DFT results

formula	symmetry	case	functional	result
GaMg2Ru2	P4/mbm	-	r²SCAN	energy above the convex hull 68 meV atom⁻¹; cohesive energy (E_coh) 3.93 eV/atom; total density of states (TDOS) at EF 0.56 per eV per atom; band-structure Sommerfeld coefficient γ_band 6.60 mJ/(mol K²); ρ 6.33 g/cm³
BaMg2Zn6	Immm	-	r²SCAN	energy above the convex hull 84 meV atom⁻¹; cohesive energy (E_coh) 1.72 eV/atom; total density of states (TDOS) at EF 0.42 per eV per atom; band-structure Sommerfeld coefficient γ_band 8.91 mJ/(mol K²); ρ 5.00 g/cm³
Fe3Al2	Fdd2	-2.4% biaxial strain in the (010) plane	PBEsol+DMFT	Sommerfeld coefficient γ 48.035 mJ/(mol K²)
AlCaNiO6Pr	R3	element: Ni	r2SCAN, harmonic	ratio of the frequencies just above and just below the lowest phonon gap in r2SCAN (1 for a gapless spectrum) 1; r2SCAN-calculated energy of zero-point motion 67.9 meV atom⁻¹; vibrational contribution to the entropy at 298 K using the r²SCAN functional 179 J/(mol K); average vibrational frequency of Ni (r2SCAN) 365 cm-1; mean force constant of Ni (r2SCAN) 533 N/m; one-dimensional root-mean-square displacement of nickel at 0 K from r2SCAN 0.0313 Å